Computed values

At the rSCAN level, trigonal ZrHfS$_{3}$Te (P3m1) (+0.5% biaxial strain in the (0001) plane) shows a DOS within ~0.2 eV of E$_{F}$ of 0.215 states/eV per atom.